{"formula": "Al2Ca3O6", "sg": "R-3", "xc": "Slack's formula on r²SCAN's elastic constants", "phonon thermal conductivity at room temperature (Slack model) [W/(m K)]": 2.75}